With r2SCAN, we obtain for Ag1 Al2 Ti1 (1 0 0) [I-4m2, #119] (7.8-Å-thick slab) a nearest-neighbor distance averaged over all atoms of 2.726 Å, an extent of the slab's atomic coordinates along the surface normal of 5.888 Å and a separation of the closest pair of atoms of 2.688 Å.
With r2SCAN, we obtain for Al1 H1 Se2 (0 0 1) [Pm, #6] (remark: may be polar) a surface energy per unit area of 0.2 J m-2.
With a dielectric-dependent hybrid with spin–orbit coupling, we obtain for KNbO<sub>3</sub>/SrSnO<sub>3</sub> on KNbO<sub>3</sub>(001) (remark: this method failed a lab check: barrier for electrons) a conduction band offset (SrSnO<sub>3</sub> relative to KNbO<sub>3</sub>) of 0.934 eV.
Calculations on Br12 Pb7 S1 [R-3, #148] with r2SCAN+rVV10 yield a lead 6s occupation number per atom of 2.0, a normalized first moment of the occupied Pb 6s projected density of states about the VBM of -6.68 eV, a lead 6p occupation number per atom of 1.4, a sulfur 3p occupation number per atom of 4.8, a normalized first moment of the occupied S 3p projected density of states about the VBM of -1.70 eV and a bromine 4p occupation number per atom of 5.4.
With r2SCAN, we obtain for Ga1 Sn3 Sr2 Zn4 [P-4m2, #115] an atomic volume of 23 Å³ per atom.
With r2SCAN shifted to the HSE06 gap, we obtain for Ba1 F6 K1 La1 [P-6, #174] a refractive index perpendicular to the c axis at 589 nm of 1.53 and a n<sub>c</sub>(589 nm) of 1.54.
With r2SCAN, we obtain for Sr2Ca3Ga5Si5 [P-6m2] an ω<sub>p</sub> of 3.40 eV, a v<sub>F</sub>,rms of 5.01 ×10⁵ m/s, a ρλ of 22.1 ×10⁻¹⁶ Ω m², a smallest intraband plasma frequency of 2.43 eV, a maximum plasma energy ħω_p of 3.80 eV and a ρ × λ (best axis) of 18.1 ×10⁻¹⁶ Ω m².
Calculations on InSbSe [Pm] with r2SCAN+rVV10 yield a B<sub>0</sub> of 22 GPa.